Computed values

compound	space group	theory	result
Mg2Cd2CaZnSe6	Cm	DFT-r2SCAN	conventional cell volume 669.3 Å³; number of atoms in the cell 24; volume per atom 27.89 Å³
Pd2CuAl4	P4/mmm	DFT-r2SCAN	conventional cell volume (7 atoms) 105.8 Å³
Mg4Sn3GeN8	P1	DFT-PBEsol	conventional cell volume 213.8 Å³; number of formula units Z 1
GeBrF	P2_12_12_1	r²SCAN+rVV10	conventional cell volume (12 atoms) 289.3 Å³